Calculated properties

At the r²SCAN shifted to the HSE06 gap+SOC level, Rb5AuPoO2 (No. 123) shows a calculated excess of the optical onset over the energy gap of 0.47 eV, an optical absorption edge at 10 μm⁻¹ (direct transitions only) of 3.06 eV, a direct absorption coefficient at 589 nm of 0.00 per μm and an ideal solar cell efficiency η (thickness L = 0.5 μm, direct absorption) of 9.4 %.
At the r²SCAN shifted to the HSE06 gap+SOC level, Pb3Bi2S6 (No. 12) shows a calculated excess of the optical onset over the energy gap of 0.36 eV, an optical absorption edge at 10 μm⁻¹ (direct transitions only) of 1.58 eV, a direct absorption coefficient at 589 nm of 29 per μm and an ideal solar cell efficiency η (thickness L = 0.5 μm, direct absorption) of 12.0 %.
At the r²SCAN shifted to the HSE06 gap level, K3Sb7O9S3 (P63) shows a calculated excess of the optical onset over the energy gap of 0.14 eV, an optical absorption edge at 10 μm⁻¹ (direct transitions only) of 2.81 eV, a direct absorption coefficient at 589 nm of 0.00 per μm and an ideal solar cell efficiency η (thickness L = 0.5 μm, direct absorption) of 8.5 %.
According to r²SCAN+U shifted to the HSE06 gap, CaCoOsO6 (P312) has a calculated excess of the optical onset over the energy gap of 0.06 eV, an optical absorption edge at 10 μm⁻¹ (direct transitions only) of 2.16 eV, a direct absorption coefficient at 589 nm of 4.3 per μm and an ideal solar cell efficiency η (thickness L = 0.5 μm, direct absorption) of 28.5 %.
According to r²SCAN shifted to the HSE06 gap, LaTeF (No. 187) has a calculated excess of the optical onset over the energy gap of 0.06 eV, an optical absorption edge at 10 μm⁻¹ (direct transitions only) of 2.73 eV, a direct absorption coefficient at 589 nm of 3.6 per μm and an ideal solar cell efficiency η (thickness L = 0.5 μm, direct absorption) of 29.4 %.
According to r²SCAN+rVV10 shifted to the HSE06 gap, CaZnAsBr (R-3m) has a calculated excess of the optical onset over the energy gap of 0.73 eV, an optical absorption edge at 10 μm⁻¹ (direct transitions only) of 2.90 eV, a direct absorption coefficient at 589 nm of 0.040 per μm and an ideal solar cell efficiency η (thickness L = 0.5 μm, direct absorption) of 9.5 %.
According to r²SCAN shifted to the HSE06 gap, SrPuO5 (C2/c) has a calculated excess of the optical onset over the energy gap of 0.15 eV, an optical absorption edge at 10 μm⁻¹ (direct transitions only) of 2.52 eV, a direct absorption coefficient at 589 nm of 0.00 per μm and an ideal solar cell efficiency η (thickness L = 0.5 μm, direct absorption) of 12.2 %.
According to r²SCAN+rVV10 shifted to the HSE06 gap, AuI7 (No. 2) has a calculated excess of the optical onset over the energy gap of 0.15 eV, an optical absorption edge at 10 μm⁻¹ (direct transitions only) of 1.28 eV and an ideal solar cell efficiency η (thickness L = 0.5 μm, direct absorption) of 26.6 %.
According to r²SCAN+rVV10 shifted to the HSE06 gap, Cs2FeVS4 (No. 70) has a calculated excess of the optical onset over the energy gap of 0.98 eV, an optical absorption edge at 10 μm⁻¹ (direct transitions only) of 3.12 eV, a direct absorption coefficient at 589 nm of 0.00 per μm and an ideal solar cell efficiency η (thickness L = 0.5 μm, direct absorption) of 5.6 %.
At the r²SCAN shifted to the HSE06 gap level, Ba2Cu2AlF12 (No. 2) shows a calculated excess of the optical onset over the energy gap of 0.08 eV, an optical absorption edge at 10 μm⁻¹ (direct transitions only) of 0.91 eV and a direct absorption coefficient at 589 nm of 0.10 per μm.
At the r²SCAN+U shifted to the HSE06 gap level, MgNi2Fe3Sb(PO4)6 (No. 1) shows a calculated excess of the optical onset over the energy gap of 0.06 eV, an optical absorption edge at 10 μm⁻¹ (direct transitions only) of 4.29 eV, a direct absorption coefficient at 589 nm of 0.00 per μm and an ideal solar cell efficiency η (thickness L = 0.5 μm, direct absorption) of 7.6 %.
At the r²SCAN+rVV10 shifted to the HSE06 gap level, CsNaRhCl6 (No. 149) shows a calculated excess of the optical onset over the energy gap of 0.17 eV, an optical absorption edge at 10 μm⁻¹ (direct transitions only) of 1.56 eV, a direct absorption coefficient at 589 nm of 3.3 per μm and an ideal solar cell efficiency η (thickness L = 0.5 μm, direct absorption) of 24.2 %.
According to r²SCAN+rVV10 shifted to the HSE06 gap, Ba4RhAsBr2 (No. 10) has a calculated excess of the optical onset over the energy gap of 0.37 eV, an optical absorption edge at 10 μm⁻¹ (direct transitions only) of 1.94 eV, a direct absorption coefficient at 589 nm of 17 per μm and an ideal solar cell efficiency η (thickness L = 0.5 μm, direct absorption) of 22.0 %.
At the r²SCAN+rVV10 shifted to the HSE06 gap level, PbHg2S2I2 (No. 127) shows a calculated excess of the optical onset over the energy gap of 0.48 eV, an optical absorption edge at 10 μm⁻¹ (direct transitions only) of 3.08 eV, a direct absorption coefficient at 589 nm of 0.00 per μm and an ideal solar cell efficiency η (thickness L = 0.5 μm, direct absorption) of 7.7 %.
At the r²SCAN+rVV10 shifted to the HSE06 gap level, Pb2SeI2 (No. 166) shows a calculated excess of the optical onset over the energy gap of 0.48 eV, an optical absorption edge at 10 μm⁻¹ (direct transitions only) of 2.75 eV, a direct absorption coefficient at 589 nm of 0.44 per μm and an ideal solar cell efficiency η (thickness L = 0.5 μm, direct absorption) of 15.3 %.
At the r²SCAN shifted to the HSE06 gap level, ZnIrTeO6 (P-31c) shows a calculated excess of the optical onset over the energy gap of 0.07 eV, an optical absorption edge at 10 μm⁻¹ (direct transitions only) of 1.42 eV and an ideal solar cell efficiency η (thickness L = 0.5 μm, direct absorption) of 28.9 %.
According to r²SCAN shifted to the HSE06 gap, IrP2 (P21/c) has a calculated excess of the optical onset over the energy gap of 0.95 eV, an optical absorption edge at 10 μm⁻¹ (direct transitions only) of 2.42 eV, a direct absorption coefficient at 589 nm of 0.00 per μm and an ideal solar cell efficiency η (thickness L = 0.5 μm, direct absorption) of 9.2 %.
According to r²SCAN shifted to the HSE06 gap, K2NbF6 (No. 136) has a calculated excess of the optical onset over the energy gap of 5.20 eV, an optical absorption edge at 10 μm⁻¹ (direct transitions only) of 8.17 eV, a direct absorption coefficient at 589 nm of 0.00 per μm and an ideal solar cell efficiency η (thickness L = 0.5 μm, direct absorption) of 0.7 %.
According to r²SCAN+rVV10 shifted to the HSE06 gap, C11H17Br2InN4OS (No. 2) has a calculated excess of the optical onset over the energy gap of 0.09 eV, an optical absorption edge at 10 μm⁻¹ (direct transitions only) of 2.77 eV, a direct absorption coefficient at 589 nm of 0.00 per μm and an ideal solar cell efficiency η (thickness L = 0.5 μm, direct absorption) of 6.8 %.
At the r²SCAN+rVV10 shifted to the HSE06 gap level, Ag2HfTe3 (No. 11) shows a calculated excess of the optical onset over the energy gap of 0.10 eV, a direct absorption coefficient at 589 nm of 13 per μm and an ideal solar cell efficiency η (thickness L = 0.5 μm, direct absorption) of 19.8 %.
At the r²SCAN+U shifted to the HSE06 gap level, Zn2MnTeO6 (No. 15) shows a calculated excess of the optical onset over the energy gap of 1.19 eV, an optical absorption edge at 10 μm⁻¹ (direct transitions only) of 4.16 eV, a direct absorption coefficient at 589 nm of 0.092 per μm and an ideal solar cell efficiency η (thickness L = 0.5 μm, direct absorption) of 7.0 %.
According to r²SCAN+rVV10 shifted to the HSE06 gap, C12H40As2Mn3N8S8 (No. 2) has a calculated excess of the optical onset over the energy gap of 0.54 eV, an optical absorption edge at 10 μm⁻¹ (direct transitions only) of 4.43 eV, a direct absorption coefficient at 589 nm of 0.00 per μm and an ideal solar cell efficiency η (thickness L = 0.5 μm, direct absorption) of 6.2 %.
According to r²SCAN+rVV10 shifted to the HSE06 gap, CsRuH2Cl8 (C2/m) has a calculated excess of the optical onset over the energy gap of 0.05 eV, an optical absorption edge at 10 μm⁻¹ (direct transitions only) of 1.83 eV, a direct absorption coefficient at 589 nm of 12 per μm and an ideal solar cell efficiency η (thickness L = 0.5 μm, direct absorption) of 27.3 %.
At the r²SCAN+rVV10 shifted to the HSE06 gap level, defect chalcopyrite CdGa2Se4 shows a calculated excess of the optical onset over the energy gap of 0.04 eV, an optical absorption edge at 10 μm⁻¹ (direct transitions only) of 3.46 eV, a direct absorption coefficient at 589 nm of 0.00 per μm and an ideal solar cell efficiency η (thickness L = 0.5 μm, direct absorption) of 12.6 %.